r²SCAN+U gives triclinic MnMgB2O5 [P-1] a ΔE to next VB (same spin) of 0.01 eV.

r²SCAN+U predicts that trigonal VZn2Tl3F9 [P-3m1] has a ΔE to next VB (same spin) of 0.00 eV and a splitting between the highest spin-up and highest spin-down valence states of 2.70 eV.